First-principles data

Ni3CoFe2 (#65)
functional: r²SCAN+SOC
orbital moment per Co atom (M ∥ a): 0.069 Bohr magnetons
orbital magnetic moment of cobalt with spins along the b axis: 0.068 Bohr magnetons

IrNi6V (#38)
functional: r²SCAN+SOC
orbital moment per V atom (M ∥ c): 0.003 Bohr magnetons

Co2Ir3Pt2 (Cmmm)
functional: r²SCAN+SOC
orbital moment per Pt atom (M ∥ a): 0.063 Bohr magnetons

Fe2MnTaC (#123)
functional: r²SCAN+SOC
orbital moment per Fe atom (M ∥ c): 0.032 Bohr magnetons
orbital moment per Ta atom (M ∥ a): -0.009 Bohr magnetons
orbital moment per Fe atom (M ∥ a): 0.055 Bohr magnetons

Sr2CrTaO6 (Fm-3m)
functional: r²SCAN+SOC
orbital moment per Cr atom (M ∥ c): -0.034 Bohr magnetons
orbital moment per Cr atom (M ∥ a): -0.034 Bohr magnetons

CuCo4Nb (#216)
functional: r²SCAN+SOC
orbital moment per Nb atom (M ∥ a): -0.016 Bohr magnetons
orbital moment per Co atom (M ∥ a): 0.072 Bohr magnetons
orbital moment per Cu atom (M ∥ a): 0.005 Bohr magnetons

InCrSbO6 (P42nm)
functional: r²SCAN+SOC
orbital moment per Cr atom (M ∥ c): -0.029 Bohr magnetons
orbital moment per Cr atom (M ∥ a): -0.035 Bohr magnetons

Ir9Fe2Cr (#123)
functional: r²SCAN+SOC
orbital moment per Cr atom (M ∥ c): 0.062 Bohr magnetons
orbital moment per Fe atom (M ∥ c): 0.096 Bohr magnetons
orbital moment per Cr atom (M ∥ a): 0.035 Bohr magnetons

Fe9Nb2Y (#166)
functional: r²SCAN+SOC
orbital moment per Nb atom (M ∥ c): -0.023 Bohr magnetons
orbital moment per Nb atom (M ∥ a): -0.023 Bohr magnetons

PtRhVTa (#47)
functional: r²SCAN+SOC
orbital magnetic moment of platinum with spins along the b axis: 0.009 Bohr magnetons
orbital moment per V atom (M ∥ c): -0.022 Bohr magnetons

L21 InCrCo2
functional: r²SCAN+SOC
Co orbital magnetic moment (spin quantization axis along [1 −1 0]): 0.052 Bohr magnetons

ScFe3Rh4 (P4/mmm)
functional: r²SCAN+SOC
orbital moment per Sc atom (M ∥ c): -0.002 Bohr magnetons
orbital moment per Sc atom (M ∥ a): -0.003 Bohr magnetons